DFT results

compound & symmetry & method & total magnetic moment [μB/formula unit] \\
\hline
mercury tungstate (HgWO$_4$) & C2/c & r2SCAN & 0.00 \\